Crystal & Space group & Method & Remark & Result \\
\hline
cubic Cs$_{2}$F$_{6}$KMo & Fm$\bar{3}$m & r²SCAN+U & the magnetic order is undecided & magnetization 0.18 T; energy change from FM to the most stable non-FM ordering 0.0 meV per magnetic atom \\
tetragonal CrHf$_{3}$Ni$_{12}$ & P4/mmm & r2SCAN & - & magnetization 0.16 T; electron spin polarisation at ε$_{F}$ 89 % \\
orthorhombic CrRu$_{5}$Zr$_{6}$ & Immm & r2SCAN & - & magnetization 0.11 T; electron spin polarisation at ε$_{F}$ -54 % \\
CsCaUBr6 & P-31c & r²SCAN+U & - & magnetization 0.088 T \\
monoclinic NiO$_{8}$RbTc$_{2}$ & C2/m & r²SCAN+U & - & magnetization 0.058 T; electron spin polarisation at ε$_{F}$ -100 % \\
monoclinic C$_{2}$Cs$_{2}$KO$_{6}$ & C2/m & r2SCAN & - & magnetization 0.058 T; electron spin polarisation at ε$_{F}$ -100 % \\
tetragonal BaPa$_{2}$Se$_{5}$ & I4/mcm & r²SCAN+rVV10 & - & magnetization 0.11 T; electron spin polarisation at ε$_{F}$ 100 % \\
FeRh2Pd & R-3m & r2SCAN & - & magnetization 0.90 T; electron spin polarisation at ε$_{F}$ 20 % \\
tetragonal BNi$_{5}$Si & P4/mmm & r2SCAN & - & magnetization 0.069 T; electron spin polarisation at ε$_{F}$ -40 % \\
rhombohedral CaCoSi$_{2}$ & R$\bar{3}$m & r2SCAN & - & magnetization 0.14 T; electron spin polarisation at ε$_{F}$ -41 % \\
Sc3PdN & Pm-3m & r2SCAN & - & magnetization 0.18 T; electron spin polarisation at ε$_{F}$ 23 % \\
tetragonal AgCaY$_{2}$ & P4mm & r2SCAN & - & magnetization 0.17 T; electron spin polarisation at ε$_{F}$ 37 % \\
Mn4Rh8Ga3Ge & R-3m & r2SCAN & - & magnetization 0.96 T; electron spin polarisation at ε$_{F}$ 42 % \\
RbHgPuSe3 & Cmcm & r²SCAN+rVV10 & - & magnetization 0.32 T \\
tetragonal IrNi$_{9}$Zn$_{2}$ & P4/mmm & r2SCAN & - & magnetization 0.48 T; electron spin polarisation at ε$_{F}$ -42 % \\
monoclinic Ca$_{5}$Mn$_{7}$O$_{24}$Sr$_{3}$Ti & Cm & r²SCAN+U & - & magnetization 0.082 T \\
trigonal InTe$_{2}$Ti & P$\bar{3}$m1 & r²SCAN+rVV10 & - & magnetization 0.084 T; electron spin polarisation at ε$_{F}$ 47 % \\
tetragonal Cr$_{3}$Fe$_{2}$N & P4$_{1}$2$_{1}$2 & r2SCAN & - & magnetization 0.46 T; electron spin polarisation at ε$_{F}$ -16 % \\
Fr2Rb3F6 & C2/m & r2SCAN & - & magnetization 0.039 T; electron spin polarisation at ε$_{F}$ -100 % \\
orthorhombic Ga$_{5}$MnRh$_{6}$ & Cmmm & r2SCAN & - & magnetization 0.34 T; electron spin polarisation at ε$_{F}$ 11 % \\
orthorhombic Bi$_{2}$GaY$_{5}$ & Pbam & r²SCAN+rVV10 & - & magnetization 0.15 T; electron spin polarisation at ε$_{F}$ -1 % \\
tetragonal Co$_{2}$O$_{8}$PaU & I$\bar{4}$m2 & r²SCAN+U & - & magnetization 0.074 T \\
cubic Cr$_{4}$MoNb & F$\bar{4}$3m & r2SCAN & - & magnetization 0.16 T; electron spin polarisation at ε$_{F}$ 6 % \\
rhombohedral BaTe$_{8}$Ti$_{4}$ & R$\bar{3}$m & r²SCAN+rVV10 & - & magnetization 0.058 T; electron spin polarisation at ε$_{F}$ 86 % \\